formula, space group, case, theory, result
ScZr12In3, P4/mmm, -, DFT (r2SCAN), "colour parameter L* 80; CIELAB red-green coordinate a* 2; CIELAB b* (+ yellow, − blue) 3; chroma C* 4"
MgNiSi2O6, C2/c, at 600 K, r2SCAN+U, κ_L ∥ a (within one 100 nm grain) 4.0 W/mK; intragrain lattice thermal conductivity along b for a grain size of 100 nm 3.6 W/mK; phonon thermal conductivity in the c direction inside one 100 nm grain 6.5 W/mK